Simulation summary

Task: estimate the r²SCAN+rVV10 result for Al(001) on B-ended NbB2(0001) (aluminium diboride structure).
Answer: reversible work per unit area to separate the interface into two free surfaces 2.76 J/m2, work of adhesion (capped at twice the metal surface energy) 2.39 J/m2, contact angle (CA) 0 deg and interfacial distance 1.83 Å